Computed values

NpSb₂ (space group Cmce, no. 64) by DFT-r2SCAN → conventional cell volume (24 atoms) 691.4 Å³
MnSO₄·H₂O (space group C2, no. 5) by r2SCAN+U → conventional cell volume (18 atoms) 217.8 Å³